Computed values

Compound  Symmetry  Method  Remark  Result
monoclinic CsRbLu2Se4  C2/m  DFT-PBE  -  volume of the unit cell 496.2 Å³; number of formula units Z 2; volume per atom 31.01 Å³
NbIrCo2  P4/mmm  DFT-PBEsol  -  volume of the unit cell (Z = 1) 50.70 Å³; volume per atom 12.67 Å³
trigonal Zr2TiSe6  P-3m1  rev-vdW-DF2  -  volume of the unit cell 214.5 Å³; number of formula units Z 1; volume per atom 23.83 Å³
tetragonal Pb2ZnF6  I4/mmm  DFT (LDA)  -  volume of the unit cell 233.3 Å³; number of atoms in the cell 18
monoclinic Ba2CoB2O6  C2/m  DFT-PBEsol  not the ground state  volume of the unit cell (22 atoms) 268.7 Å³
tetragonal LaY2In2  P4/mbm  DFT-r2SCAN  -  volume of the unit cell 299.0 Å³; number of formula units Z 2; volume per atom 29.90 Å³
monoclinic ZnC2O4N4H6  Pc  r2SCAN+rVV10  -  volume of the unit cell 277.8 Å³; number of formula units Z 2
monoclinic PdCrS4  P2/m  rev-vdW-DF2  -  volume of the unit cell (6 atoms) 103.1 Å³
hexagonal Hf2InO  P6_3/mmc  SevenNet-0 (machine-learned potential)  doubtful: it relaxed to a cell whose proportions differ from the given one's by over 8%  volume of the unit cell 132.2 Å³; number of formula units Z 2
normal spinel MgAl2O4  -  MACE-MPA-0 (machine-learned potential)  -  volume of the unit cell 543.2 Å³; number of formula units Z 8
orthorhombic CaLaAu4  Imm2  DFT-r2SCAN  -  volume of the unit cell (Z = 2) 278.3 Å³
monoclinic Mn2FePtNi8  Cm  DFT-r2SCAN  -  volume of the unit cell 277.5 Å³; number of formula units Z 2; volume per atom 11.56 Å³